## Ca1 Ge2 Rh3 in P6/mmm
OFR2 results
conventional cell volume (6 atoms): 101.1 Å³
volume per atom: 16.86 Å³